First-principles data

r2SCAN with HSE06 band edges gives a missing Ga atom (VGa) in SrLaGaO4 in #107 a zero-phonon transition energy for electron capture by the q = -2 defect of 2.87 eV, a reorganization energy for electron capture by the q = -2 defect of 0.78 eV, an average phonon energy ⟨ħω⟩ for electron trapping at a defect of charge -2 of 39 meV, a lower limit of the Huang-Rhys parameter for electron capture at q = -2 of 19.8, a classical CC-diagram barrier to nonradiative electron trapping by a defect of charge -2 of 1.40 eV and a photoluminescence peak energy for radiative recombination of a conduction-band electron with the defect in charge state -2 of 2.09 eV.
r2SCAN+rVV10 with HSE06 band edges predicts that a missing Sb atom (VSb) in ordered In0.2Al0.8Sb in #44 (Wyckoff position 2b at (0, 0.5, 0.22)) (remark: further charges may be stable) has a zero-phonon transition energy for electron capture by the q = +1 defect of 0.97 eV, a reorganization energy for electron capture by the q = +1 defect of 0.24 eV, an average phonon energy ⟨ħω⟩ for electron trapping at a defect of charge +1 of 18 meV, a lower limit of the Huang-Rhys parameter for electron capture at q = +1 of 13.3, a classical CC-diagram barrier to nonradiative electron trapping by a defect of charge +1 of 0.56 eV and a photoluminescence peak energy for radiative recombination of a conduction-band electron with the defect in charge state +1 of 0.73 eV.
r2SCAN with HSE06 band edges predicts that a substitutional Ni impurity at the Zn site (NiZn) in Hg2ZnS3 in #36 (remark: further charges may be stable) has a zero-phonon transition energy for electron capture by the q = +1 defect of 0.87 eV, a reorganization energy for electron capture by the q = +1 defect of 0.26 eV, an average phonon energy ⟨ħω⟩ for electron trapping at a defect of charge +1 of 26 meV, a lower limit of the Huang-Rhys parameter for electron capture at q = +1 of 9.8, a classical CC-diagram barrier to nonradiative electron trapping by a defect of charge +1 of 0.36 eV and a photoluminescence peak energy for radiative recombination of a conduction-band electron with the defect in charge state +1 of 0.61 eV.
r2SCAN with HSE06 band edges gives interstitial Li in CaSeO4 in I41/a (remark: further charges may be stable) a zero-phonon line (ZPL) for hole capture at q = 0 of 4.29 eV, a Franck–Condon shift for hole capture at charge 0 of 2.08 eV, an avg. phonon energy (h⁺ capture at q = 0) of 59 meV, a lower bound on the electron–phonon coupling strength (Huang–Rhys S) for hole capture at defect charge 0 of 35.0, a classical hole capture barrier (q = 0) of 0.59 eV and an Eem (radiative h⁺ capture, initial charge 0) of 2.22 eV.
r2SCAN with HSE06 band edges predicts that a missing Y atom (VY) in Y4GeO8 in #62 (4c site (0.22, 0.25, 0.03)) has a zero-phonon transition energy for electron capture by the q = -2 defect of 3.18 eV, a reorganization energy for electron capture by the q = -2 defect of 1.20 eV, an average phonon energy ⟨ħω⟩ for electron trapping at a defect of charge -2 of 54 meV, a lower limit of the Huang-Rhys parameter for electron capture at q = -2 of 22.3, a classical CC-diagram barrier to nonradiative electron trapping by a defect of charge -2 of 0.82 eV and a photoluminescence peak energy for radiative recombination of a conduction-band electron with the defect in charge state -2 of 1.98 eV.
r2SCAN with HSE06 band edges predicts that interstitial Hf in Lu4Hf3O12 in P-1 has a zero-phonon line (ZPL) for hole capture at q = +3 of 3.93 eV, a Franck–Condon shift for hole capture at charge +3 of 0.95 eV, an avg. phonon energy (h⁺ capture at q = +3) of 61 meV, a lower bound on the electron–phonon coupling strength (Huang–Rhys S) for hole capture at defect charge +3 of 15.4, a classical hole capture barrier (q = +3) of 2.35 eV and an Eem (radiative h⁺ capture, initial charge +3) of 2.99 eV.
r2SCAN+rVV10 with HSE06 band edges gives F on Se's site in SrAl2Se4 in Cccm (site 8l at 0.24 0.92 0) a zero-phonon line (ZPL) for hole capture at q = 0 of 2.64 eV, a Franck–Condon shift for hole capture at charge 0 of 1.30 eV, an avg. phonon energy (h⁺ capture at q = 0) of 22 meV, a lower bound on the electron–phonon coupling strength (Huang–Rhys S) for hole capture at defect charge 0 of 58.6, a classical hole capture barrier (q = 0) of 0.34 eV and an Eem (radiative h⁺ capture, initial charge 0) of 1.34 eV.
r2SCAN+rVV10 with HSE06 band edges predicts that Se on Si's site in SiSe2 in I-42d has a zero-phonon line (ZPL) for hole capture at q = -1 of 1.80 eV, a Franck–Condon shift for hole capture at charge -1 of 0.52 eV, an avg. phonon energy (h⁺ capture at q = -1) of 21 meV, a lower bound on the electron–phonon coupling strength (Huang–Rhys S) for hole capture at defect charge -1 of 24.5, a classical hole capture barrier (q = -1) of 0.79 eV and an Eem (radiative h⁺ capture, initial charge -1) of 1.28 eV.
r2SCAN with HSE06 band edges gives a substitutional In impurity at the Y site (InY) in cubic Y2O3 (at (0, 0, 0), Wyckoff 8a) a zero-phonon line (ZPL) for hole capture at q = -2 of 4.44 eV, a Franck–Condon shift for hole capture at charge -2 of 1.35 eV, an avg. phonon energy (h⁺ capture at q = -2) of 43 meV, a lower bound on the electron–phonon coupling strength (Huang–Rhys S) for hole capture at defect charge -2 of 31.4, a classical hole capture barrier (q = -2) of 1.76 eV and an Eem (radiative h⁺ capture, initial charge -2) of 3.09 eV.
r2SCAN with HSE06 band edges gives S on F's site in LiTiF5 in C2/c (site 4e at 0 0.93 0.25) (remark: further charges may be stable) a zero-phonon line (ZPL) for hole capture at q = -1 of 4.29 eV, a Franck–Condon shift for hole capture at charge -1 of 1.64 eV, an avg. phonon energy (h⁺ capture at q = -1) of 54 meV, a lower bound on the electron–phonon coupling strength (Huang–Rhys S) for hole capture at defect charge -1 of 30.7, a classical hole capture barrier (q = -1) of 1.07 eV and an Eem (radiative h⁺ capture, initial charge -1) of 2.65 eV.
r2SCAN+rVV10 with HSE06 band edges gives a missing Mo atom (VMo) in MoSeS in #164 (remark: further charges may be stable) a zero-phonon line (ZPL) for hole capture at q = -2 of 0.81 eV, a Franck–Condon shift for hole capture at charge -2 of 0.10 eV, an avg. phonon energy (h⁺ capture at q = -2) of 17 meV, a lower bound on the electron–phonon coupling strength (Huang–Rhys S) for hole capture at defect charge -2 of 5.8, a classical hole capture barrier (q = -2) of 1.26 eV and an Eem (radiative h⁺ capture, initial charge -2) of 0.71 eV.
r2SCAN with HSE06 band edges predicts that a missing B atom (VB) in BaZr(BO3)2 in #148 has a zero-phonon transition energy for electron capture by the q = -1 defect of 3.30 eV.